Task: estimate the HSE result for monoclinic Ba2 O13 Y2 Zn8 (Cm, monoclinic).
Answer: calculated electronic band gap 3.21 eV

Task: estimate the r²SCAN result for triclinic Ba1 Be1 N3 Np1 (P-1, triclinic).
Answer: Bader volume averaged over Ba sites 25.9 Å^3, Bader volume averaged over Be sites 1.7 Å^3, Bader volume averaged over Np sites 16.8 Å^3 and Bader volume averaged over N sites 17.0 Å^3